Simulation summary

Formula; Space group; System; Theory; Remark; Isotropically averaged lattice contribution to the thermal conductivity at 300 K (DFT+U, r2SCAN functional) [W/m-K]; Lowest directional κL at 300 K (r2SCAN+U, phonon BTE) [W/m-K]; κ_lat anisotropy ratio (max/min) at 300 K from BTE calculations using r2SCAN with a Hubbard U correction
rhombohedral NiSn(BO3)2; No. 148; temperature: 300; Boltzmann equation in r2SCAN+U; without scattering by spins; 17.0; 14.59; 1.25